Simulation summary

According to r²SCAN+rVV10, orthorhombic SrSc2Se4 (Pnma) has an electron density of states mass of 0.76 m_e, an effective density of conduction states at 300 K of 1.7e+19 per cm³, a distance to the next conduction band of 0.17 eV, a hole mass of 0.60 m_e, a hole density of states mass of 0.98 m_e and an effective density of valence states at 300 K of 2.4e+19 per cm³.

According to r²SCAN+U+rVV10, Na2HgMnI6 (R3) has an electron density of states mass of 7.6 m_e, an effective density of conduction states at 300 K of 5.2e+20 per cm³, a distance to the next conduction band of its spin of 0.01 eV, a hole mass of 3.1 m_e, a hole density of states mass of 7.5 m_e and an effective density of valence states at 300 K of 5.2e+20 per cm³.